First-principles data

Within r2SCAN+rVV10, SiSO4 [P1] is found to have a unit cell volume of 407.5 Å³ and a number of formula units Z of 4.
Within r2SCAN+rVV10, Ga2Se2S [Imm2] is found to have a unit cell volume of 236.8 Å³, a number of formula units Z of 2 and a volume per atom of 23.68 Å³.
Ca3Hf2ZrBi6 [C2/m] was studied in PET-OMAD-S (machine-learned potential), where its cell volume V equals 691.6 Å³ and its number of atoms in the cell equals 24.
Within DFT (PBEsol), ZrTiNbN3 [Imm2] is found to have a unit-cell volume of 126.7 Å³, a number of atoms in the cell of 12 and a volume per atom of 10.56 Å³.